DFT results

With DFT-r2SCAN, we obtain for BaSbF6 (C2/m) an electric field gradient Vzz at Ba of 0.158 ×10²¹ V/m², a Ba quadrupolar asymmetry parameter ηQ of 0.27, a Ba quadrupolar coupling magnitude of 0.901 MHz, a highest Ba NQR frequency of 0.456 MHz, an electric field gradient Vzz at Sb of 0.037 ×10²¹ V/m² and a Sb quadrupolar asymmetry parameter ηQ of 0.14.
Calculations on Mg2Pd3O8 (No. 12) with DFT-r2SCAN yield a mean net atomic charge of Mg from Bader analysis of 1.76 e, a mean net atomic charge of Pd from Bader analysis of 1.50 e and a mean net atomic charge of O from Bader analysis of -1.00 e.
Calculations on Ca2Pt2CoNiP4 (No. 21) with DFT-HSE06 yield a total magnetic moment per atom of 0.20 μB per atom.
With DFT-r2SCAN, we obtain for Sr2Pt2In3Sn (Cm) a Sn 5s PDOS per atom integrated over occupied states of 1.5, a barycentre of the filled part of the Sn 5s band referenced to the Fermi energy of -7.49 eV, a Sn 5p PDOS per atom integrated over occupied states of 3.0 and a barycentre of the filled part of the Sn 5p band referenced to the Fermi energy of -2.93 eV.
Calculations on Na2AuInI6 (No. 146) with r2SCAN+rVV10 yield a mean Na Bader volume of 10.1 Å³, a mean Au Bader volume of 31.2 Å³, a mean In Bader volume of 18.2 Å³ and a mean I Bader volume of 48.1 Å³.
With DFT-r2SCAN, we obtain for InGaAlAs3 (Pmm2) a formation enthalpy of -0.48 eV/atom.
Calculations on Cs2Cu2SnS4 (No. 70) with r2SCAN+rVV10 yield a formation enthalpy of -0.80 eV/atom.
Calculations on I4/mmm Ba2HfS4(001) on P41212 SiO2(001) with r2SCAN+rVV10 with HSE06 band edges yield a band offset VBM(film) − VBM(substrate) of 2.55 eV and a band offset CBM(film) − CBM(substrate) of -3.39 eV.
With DFT-r2SCAN, we obtain for K3CmSi2O7 (No. 194) a hull distance of 9 meV atom⁻¹, an E_coh per atom of 5.59 eV/atom, a ρ_calc of 4.14 g/cm^3, a M_tot of 7 μB per formula unit and a formation energy per atom including spin-orbit coupling of -2.845 eV/atom.
Calculations on CoTi(PO4)2 (No. 1) with DFT-HSE06 yield a theoretical minimum direct band gap of 2.47 eV.
Calculations on ScTiNi4Al2 (P4/mmm) with DFT-PBEsol yield a lowest optical-branch frequency at the BZ center (negative for an imaginary mode) of 115.1 1/cm.
Calculations on NaHgAuSe2 (No. 49) with r2SCAN+rVV10 shifted to the HSE06 gap yield a refractive index n (λ → ∞) of 2.68, an ε_inf of 7.19, a RI at 589 nm of 3.04, a static electronic birefringence of 0.262, a birefringence Δn at 589 nm of 0.394 and a photon energy at which the direct absorption coefficient reaches 1 μm⁻¹ of 2.32 eV.